| Compound | Space group | Theory | Result |
|---|---|---|---|
| orthorhombic Au$_9$Pd$_4$Sc$_{11}$ | Cmmm | r²SCAN | ω$_p$ 3.59 eV; RMS Fermi velocity 3.92 ×10⁵ m/s; figure of merit ρ$_{0λ}$ 16.6 ×10⁻¹⁶ Ω m²; ħω_p,min 2.75 eV; maximum Drude plasma frequency 4.66 eV; resistivity scaling figure of merit ρλ for the best axis 11.4 ×10⁻¹⁶ Ω m² |
| Y2AgAu | Fm-3m | r²SCAN | ω$_p$ 4.49 eV; RMS Fermi velocity 5.86 ×10⁵ m/s; figure of merit ρ$_{0λ}$ 14.7 ×10⁻¹⁶ Ω m² |
| fluorite-type H$_2$Sm | - | r²SCAN | ω$_p$ 4.50 eV; RMS Fermi velocity 6.52 ×10⁵ m/s; figure of merit ρ$_{0λ}$ 16.0 ×10⁻¹⁶ Ω m² |
| Ag12ZnAl3 | P4/mmm | r²SCAN | ω$_p$ 7.58 eV; RMS Fermi velocity 11.4 ×10⁵ m/s; figure of merit ρ$_{0λ}$ 10.1 ×10⁻¹⁶ Ω m²; ħω_p,min 7.32 eV; maximum Drude plasma frequency 7.71 eV; resistivity scaling figure of merit ρλ for the best axis 9.69 ×10⁻¹⁶ Ω m² |
| hexagonal N$_2$STi$_2$ | P6$_3$/mmc | r²SCAN | ω$_p$ 0.54 eV; RMS Fermi velocity 2.37 ×10⁵ m/s; figure of merit ρ$_{0λ}$ 433 ×10⁻¹⁶ Ω m²; ħω_p,min 0.49 eV; maximum Drude plasma frequency 0.56 eV; resistivity scaling figure of merit ρλ for the best axis 392 ×10⁻¹⁶ Ω m² |
| Mg8AuGa2 | Immm | r²SCAN | ω$_p$ 4.97 eV; RMS Fermi velocity 8.11 ×10⁵ m/s; figure of merit ρ$_{0λ}$ 17.2 ×10⁻¹⁶ Ω m²; ħω_p,min 4.85 eV; maximum Drude plasma frequency 5.10 eV; resistivity scaling figure of merit ρλ for the best axis 16.7 ×10⁻¹⁶ Ω m² |
| orthorhombic Ca$_2$Pd$_3$Sn$_5$ | Cmc2$_1$ | r²SCAN | ω$_p$ 3.47 eV; RMS Fermi velocity 5.88 ×10⁵ m/s; figure of merit ρ$_{0λ}$ 25.1 ×10⁻¹⁶ Ω m²; ħω_p,min 2.15 eV; maximum Drude plasma frequency 4.60 eV; resistivity scaling figure of merit ρλ for the best axis 14.8 ×10⁻¹⁶ Ω m² |
| orthorhombic IrMn$_5$Ti$_6$ | Immm | r²SCAN | ω$_p$ 4.26 eV; RMS Fermi velocity 3.85 ×10⁵ m/s; figure of merit ρ$_{0λ}$ 11.7 ×10⁻¹⁶ Ω m²; ħω_p,min 4.07 eV; maximum Drude plasma frequency 4.61 eV; resistivity scaling figure of merit ρλ for the best axis 9.96 ×10⁻¹⁶ Ω m² |